| formula | symmetry | theory | result | measured |
|---|---|---|---|---|
| rock-salt tantalum monocarbide | Fm3̄m | r2SCAN | mean coefficient of linear thermal expansion at 100 K 3.5 ppm/°C; mean coefficient of linear thermal expansion at 200 K 5.0 ppm/°C; mean coefficient of linear thermal expansion at 300 K 6.0 ppm/°C; mean coefficient of linear thermal expansion at 400 K 6.6 ppm/°C; mean coefficient of linear thermal expansion at 500 K 6.9 ppm/°C; mean coefficient of linear thermal expansion at 700 K 7.2 ppm/°C | linear thermal expansion coefficient = 6.3 10⁻⁶/K (fcc) |
| VO | Pmmn | r2SCAN+U | mean coefficient of linear thermal expansion at 1000 K 10.7 ppm/°C; mean coefficient of linear thermal expansion at 1300 K 10.8 ppm/°C | - |
| CuAu-ordered AlGaN₂ | P4̄m2 | r2SCAN | mean coefficient of linear thermal expansion at 1300 K 5.9 ppm/°C | - |
| MgAl2Se4 | R-3m | r2SCAN+rVV10 | mean coefficient of linear thermal expansion at 100 K 4.9 ppm/°C; mean coefficient of linear thermal expansion at 200 K 7.8 ppm/°C; mean coefficient of linear thermal expansion at 300 K 8.7 ppm/°C; mean coefficient of linear thermal expansion at 400 K 9.1 ppm/°C; mean coefficient of linear thermal expansion at 500 K 9.3 ppm/°C; mean coefficient of linear thermal expansion at 700 K 9.5 ppm/°C | - |